Simulation summary

* BLuPd3 [Pm-3m, #221]: GGA-PBEsol (remark: doubtful) density of states within about 0.2 eV of the Fermi level 0.572 states/eV per atom
* CuF6NiRh [P42nm, #102]: r2SCAN+U site moments (Cu) 0.34 μB, site moments (Ni) 1.73 μB, site moments (Rh) -0.27 μB
* K3AsSe4 [Pnma]: r2SCAN+rVV10 nearest neighbours (As–Se) 2.32 Å, nearest neighbours (K–Se) 3.21 Å
* Ca2F7Sr [C2/m, #12]: r2SCAN meta-GGA hole mass (at 27° from [10−1]) 3.6 m_e, hole mass (along [101]) 26 m_e, hole mass (along b) 43 m_e